{"compound": "Al2TeSe2", "space_group": "I41md", "method": "r2SCAN+rVV10 and r2SCAN", "largest shear thickness coupling k2 [%]": 0.5, "largest clamped film e31f [C/m²]": 0.12, "largest harvesting figure [GPa]": 0.25}
{"compound": "monoclinic NaO4PZn", "space_group": "P2_1/c, monoclinic", "method": "r2SCAN meta-GGA", "shear modulus [GPa]": 21.3, "Young's modulus [GPa]": 56.3, "Poisson ratio": 0.32, "density [g/cm³]": 3.19, "hydrostatic bulk modulus [GPa]": 51.0, "universal anisotropy index": 0.41}